Formula & Symmetry & Method & Remark & Ratio of bulk modulus to shear modulus & Longitudinal sound velocity [km s⁻¹] & v$_t$ [km s⁻¹] & Average sound velocity [km s⁻¹] & Debye temperature θ$_D$ [K] & Lower limit of lattice thermal conductivity [W/(m·K)] \\
\hline
Cu(O$_2$)F & Pmn2$_1$, No. 31 & DFT-r2SCAN & - & 3.03 & 5.39 & 2.58 & 2.90 & 397 & 1.2 \\
YTi2Si2 & I4/mmm & DFT-r2SCAN & metallic, and in good metals electrons carry most of the heat & 1.60 & 6.89 & 4.02 & 4.46 & 502 & 1.2 \\
RhIr$_3$Si$_2$ & Pmc2$_1$, No. 26 & DFT-r2SCAN & metallic, and in good metals electrons carry most of the heat & 2.65 & 5.32 & 2.66 & 2.99 & 375 & 1.1 \\
C22H24CuN6O10 & P-1 & r2SCAN+rVV10 & - & 3.29 & 3.97 & 1.85 & 2.08 & 293 & 0.96 \\
Li$_2$(OH)I & Pnma, No. 62 & DFT-r2SCAN & - & 2.24 & 3.12 & 1.65 & 1.85 & 205 & 0.50 \\
CaGaAl & C2/m, No. 12 & DFT-r2SCAN & metallic, and in good metals electrons carry most of the heat & 1.51 & 5.49 & 3.26 & 3.61 & 385 & 0.86 \\
alpha-sodium alanate & - & DFT-r2SCAN & - & 1.41 & 5.51 & 3.33 & 3.68 & 488 & 1.3 \\
zirconium monosulfide & P6$_3$/mmc, No. 194 & DFT-r2SCAN & metallic, and in good metals electrons carry most of the heat & 1.86 & 6.59 & 3.69 & 4.10 & 469 & 1.1 \\